DFT results

yttrium tungsten carbide (Y5W2C7) [Cmmm] / r²SCAN / unit-cell volume: 407.7 Å³ / number of atoms in the cell: 28